Task: estimate the r²SCAN+rVV10 result for RuTa3W2 (Cmm2, No. 35).
Answer: volume of the unit cell (12 atoms) 196.0 Å³ and volume per atom 16.33 Å³

Task: estimate the PET-OMAD-S (machine-learned potential) result for HfN3V2 (P-3m1, No. 164).
Answer: volume of the unit cell (Z = 1) 57.03 Å³ and volume per atom 9.505 Å³